DFT results

r2SCAN with HSE06 band edges predicts that interstitial Y in Y2(CO3)3 [I213] (remark: further charges may be stable) has a ZPL energy for hole capture by the +1 charge state of 4.19 eV, an E_rel (h⁺ capture at q = +1) of 2.88 eV, a photoluminescence peak energy for radiative recombination of a valence-band hole with the defect in charge state +1 of 1.30 eV and a luminescence band width at 300 K for capture of a hole by the defect with charge +1 of 1.10 eV.
r2SCAN+rVV10 with HSE06 band edges predicts that a missing Zn atom (V(Zn)) in ZnHgSe₂ [I4̄2d] has an E_ZPL (electron capture, initial charge +2) of 0.62 eV, a Franck–Condon relaxation energy on electron trapping by the +2 charge state of 0.90 eV, an avg. phonon energy (e⁻ capture at q = +2) of 13 meV, a lower bound on the HR factor for electron capture at charge +2 of 69.0 and a classical barrier height Eb for radiationless electron capture at defect charge +2 of 0.02 eV.
r2SCAN with HSE06 band edges predicts that a missing F atom (V(F)) in Sr₂BN₂F [Pnma] has a ZPL energy for hole capture by the 0 charge state of 2.24 eV, an E_rel (h⁺ capture at q = 0) of 0.93 eV, a mean energy of the phonons coupled to hole capture by a centre of charge 0 of 36 meV, a lower limit on the Huang–Rhys factor for hole capture by a center of charge 0 of 25.8, a classical NMP hole-capture barrier (initial charge state 0) of 0.47 eV and a photoluminescence peak energy for radiative recombination of a valence-band hole with the defect in charge state 0 of 1.32 eV.
r2SCAN with HSE06 band edges gives a missing Ba atom (V(Ba)) in tetragonal double perovskite TaYBa₂O₆ (remark: further charges may be stable) an E_ZPL (electron capture, initial charge -1) of 4.15 eV, a Franck–Condon relaxation energy on electron trapping by the -1 charge state of 1.23 eV, an avg. phonon energy (e⁻ capture at q = -1) of 52 meV, a lower bound on the HR factor for electron capture at charge -1 of 23.6, a classical barrier height Eb for radiationless electron capture at defect charge -1 of 1.74 eV and a PL band maximum ħω_max for radiative capture of a CBM electron in charge state -1 of 2.93 eV.
DD-RSH-CAM gives Mo on the Y site (Mo(Y)) in yttrium aluminum garnet (Al₅Y₃O₁₂) a ZPL energy for hole capture by the 0 charge state of 5.05 eV and a mean energy of the phonons coupled to hole capture by a centre of charge 0 of 76 meV.
r2SCAN with HSE06 band edges gives Zr on the La site (Zr(La)) in Hf₂La₂O₇ pyrochlore a ZPL energy for hole capture by the 0 charge state of 4.86 eV, a mean energy of the phonons coupled to hole capture by a centre of charge 0 of 53 meV and a photoluminescence peak energy for radiative recombination of a valence-band hole with the defect in charge state 0 of 4.01 eV.
r2SCAN with HSE06 band edges gives N on O's site in Nd(SO4)(OH) [P21/c] (site 4e at 0.2 0.07 0.95) an E_ZPL (electron capture, initial charge 0) of 4.56 eV, a Franck–Condon relaxation energy on electron trapping by the 0 charge state of 1.40 eV, an avg. phonon energy (e⁻ capture at q = 0) of 85 meV, a lower bound on the HR factor for electron capture at charge 0 of 16.4, a classical barrier height Eb for radiationless electron capture at defect charge 0 of 1.79 eV and a PL band maximum ħω_max for radiative capture of a CBM electron in charge state 0 of 3.16 eV.
r2SCAN with HSE06 band edges gives a Sc-on-Y antisite defect (Sc(Y)) in ScY₃O₆ [R3̄] (remark: further charges may be stable) an E_ZPL (electron capture, initial charge +1) of 5.54 eV, a Franck–Condon relaxation energy on electron trapping by the +1 charge state of 1.20 eV, an avg. phonon energy (e⁻ capture at q = +1) of 57 meV, a lower bound on the HR factor for electron capture at charge +1 of 21.0, a classical barrier height Eb for radiationless electron capture at defect charge +1 of 3.91 eV and a PL band maximum ħω_max for radiative capture of a CBM electron in charge state +1 of 4.34 eV.
r2SCAN with HSE06 band edges gives a missing N atom (V(N)) in Al₃GaN₄ [Pm] (on the 1a site, fractional coordinates 0.88, 0, 0.34) (remark: further charges may be stable) a ZPL energy for hole capture by the 0 charge state of 3.90 eV, an E_rel (h⁺ capture at q = 0) of 0.78 eV, a mean energy of the phonons coupled to hole capture by a centre of charge 0 of 63 meV, a lower limit on the Huang–Rhys factor for hole capture by a center of charge 0 of 12.5, a classical NMP hole-capture barrier (initial charge state 0) of 3.10 eV and a photoluminescence peak energy for radiative recombination of a valence-band hole with the defect in charge state 0 of 3.12 eV.
r2SCAN with HSE06 band edges predicts that an O-on-F antisite defect (O(F)) in Al₇Sr₆O₁₆F [I4̄2d] (remark: further charges may be stable) has a ZPL energy for hole capture by the -1 charge state of 3.14 eV, an E_rel (h⁺ capture at q = -1) of 1.45 eV, a mean energy of the phonons coupled to hole capture by a centre of charge -1 of 39 meV, a classical NMP hole-capture barrier (initial charge state -1) of 0.49 eV, a photoluminescence peak energy for radiative recombination of a valence-band hole with the defect in charge state -1 of 1.69 eV and a luminescence band width at 300 K for capture of a hole by the defect with charge -1 of 0.70 eV.
r2SCAN with HSE06 band edges gives K on the Si site (K(Si)) in 4H-SiC (on the 2a site, fractional coordinates 0, 0, 0) an E_ZPL (electron capture, initial charge +1) of 1.87 eV, a Franck–Condon relaxation energy on electron trapping by the +1 charge state of 0.21 eV, an avg. phonon energy (e⁻ capture at q = +1) of 86 meV, a lower bound on the HR factor for electron capture at charge +1 of 2.4, a classical barrier height Eb for radiationless electron capture at defect charge +1 of 3.29 eV and a PL band maximum ħω_max for radiative capture of a CBM electron in charge state +1 of 1.66 eV.
r2SCAN with HSE06 band edges predicts that Be on B's site in cristobalite-type BPO4 [I-4] (remark: further charges may be stable) has an E_ZPL (electron capture, initial charge 0) of 7.01 eV, a Franck–Condon relaxation energy on electron trapping by the 0 charge state of 1.60 eV, an avg. phonon energy (e⁻ capture at q = 0) of 103 meV, a lower bound on the HR factor for electron capture at charge 0 of 15.5, a classical barrier height Eb for radiationless electron capture at defect charge 0 of 4.59 eV and a PL band maximum ħω_max for radiative capture of a CBM electron in charge state 0 of 5.42 eV.